DFT results

r²SCAN+rVV10 run on C13H9F2NO [P-1] finished: field gradient Vzz (O) = -15.1 ×10²¹ V/m², field gradient's asymmetry (O) = 0.28, quadrupole coupling size (O) = 9.37 MHz, highest NQR line (O) = 2.77 MHz, field gradient Vzz (N) = -7.47 ×10²¹ V/m², field gradient's asymmetry (N) = 0.24
r²SCAN+U run on Ca₂NiPoO₆ [P2₁/c, no. 14] finished: field gradient Vzz (Ca) = -2.65 ×10²¹ V/m², field gradient's asymmetry (Ca) = 0.41, quadrupole coupling size (Ca) = 2.62 MHz, highest NQR line (Ca) = 0.551 MHz, field gradient Vzz (Ni) = -0.50 ×10²¹ V/m², field gradient's asymmetry (Ni) = 0.23
r²SCAN run on Pt₇CuGe₂ [I4/mmm, no. 139] finished: field gradient Vzz (Cu) = 1.31 ×10²¹ V/m², field gradient's asymmetry (Cu) = 0.00, quadrupole coupling size (Cu) = 6.97 MHz, highest NQR line (Cu) = 3.49 MHz, field gradient's asymmetry (Ge) = 0.00
r²SCAN run on HfNbMoZn [P4mm, no. 99] finished: field gradient Vzz (Hf) = 4.12 ×10²¹ V/m², field gradient's asymmetry (Hf) = 0.00, quadrupole coupling size (Hf) = 336 MHz, highest NQR line (Hf) = 71.9 MHz, field gradient Vzz (Nb) = 3.95 ×10²¹ V/m², field gradient's asymmetry (Nb) = 0.00